Simulation summary

orthorhombic CrMnFeNi5 (space group Immm, no. 71) by MEAM (force field) => volume of the unit cell 182.1 Å³, number of formula units Z 2, volume per atom 11.38 Å³
orthorhombic V4AlMo3 (space group Fmmm, no. 69) by HISS => volume of the unit cell 449.1 Å³, number of formula units Z 4
tetragonal ZnAl (space group P4/nmm, no. 129) by r2SCAN => volume of the unit cell (4 atoms) 60.60 Å³
antifluorite K2S by PW91 => volume of the unit cell 410.1 Å³, number of atoms in the cell 12
cubic K2NbAsO6 (space group Fm-3m, no. 225) by PET-OMAD-S (machine-learned potential) => volume of the unit cell (40 atoms) 462.3 Å³, volume per atom 11.56 Å³
monoclinic CuGaO3 (space group C2/m, no. 12) by r2SCAN+U => volume of the unit cell 215.4 Å³, number of formula units Z 4
monoclinic Sr3NiRu2O9 (space group C2/c, no. 15) by r2SCAN => volume of the unit cell 721.8 Å³, number of atoms in the cell 60
cubic V2MoMn (space group F-43m, no. 216) by HSE06 => volume of the unit cell 204.6 Å³, number of formula units Z 4
cubic K2PbBrF6 (space group Fm-3m, no. 225) by PBEsol => volume of the unit cell 872.6 Å³, number of atoms in the cell 40
monoclinic ordered Sr0.5Ca1.5GeO4 (space group Pm, no. 6) by r2SCAN => volume of the unit cell (14 atoms) 171.2 Å³
ScZrCN (space group R3m) by r2SCAN => volume of the unit cell (hexagonal axes) 148.3 Å³, number of formula units Z 3
trigonal Rb2PaF6 (space group P-31m, no. 162) by r2SCAN => volume of the unit cell 200.2 Å³, number of formula units Z 1, volume per atom 22.24 Å³
tetragonal SnS2 (space group I-42d, no. 122) by SevenNet-l3i5 (machine-learned potential) (remark: doubtful: it relaxed to a cell whose proportions differ from the given one's by over 8%) => volume of the unit cell (12 atoms) 377.3 Å³
cubic TiCo4Ni (space group F-43m, no. 216) by PET-OMat-S (machine-learned potential) => volume of the unit cell (24 atoms) 285.8 Å³
orthorhombic AuCuO4 (space group Amm2, no. 38) by vdW-DF-C09 => volume of the unit cell 125.9 Å³, number of formula units Z 2
tetragonal Tl3CdF5 (space group P4/nmm, no. 129) by r2SCAN+rVV10 => volume of the unit cell 337.5 Å³, number of formula units Z 2